DFT (PBEsol) run on magnesium manganese carbide MgMn2C (space group R3m) finished: longitudinal speed of sound in a polycrystal = 6.093 km/s, transverse speed of sound in a polycrystal = 3.766 km/s, elastic Debye temperature = 542.4 K
DFT (r2SCAN) run on WAu7 intermetallic (space group Fm-3m) finished: longitudinal speed of sound in a polycrystal = 3.263 km/s, transverse speed of sound in a polycrystal = 0.999 km/s, elastic Debye temperature = 130.9 K
DFT (PBEsol) run on ordered Cs0.5Rb0.5Te (space group Pmc21) finished: longitudinal speed of sound in a polycrystal = 2.244 km/s, transverse speed of sound in a polycrystal = 1.283 km/s, elastic Debye temperature = 123.6 K
DFT (PBEsol) run on Nb2Mo5Co intermetallic (space group Pmmm) finished: longitudinal speed of sound in a polycrystal = 6.208 km/s, transverse speed of sound in a polycrystal = 3.188 km/s, elastic Debye temperature = 428.7 K